DFT results

[PBE] SnGeSe4 (I-4): conventional cell volume = 384.3 Å³, number of formula units Z = 2
[PET-OMat-S (machine-learned potential)] Ti2CSb (R-3m): unit-cell volume (hexagonal axes) = 184.3 Å³, number of atoms in the cell = 12